Calculated properties

GW (G₀W₀@HSE06) gives KMgAs (P4/nmm) a theoretical energy gap of 2.41 eV.
HSE06 gives LuSc3S4F4 (I4mm) a theoretical energy gap of 1.74 eV.
HISS predicts that Sn2C3 (Imma) has a theoretical energy gap of 0.00 eV.
r²SCAN+rVV10 predicts that Na2MgI2Br2 (Cmmm) has a theoretical energy gap of 4.32 eV.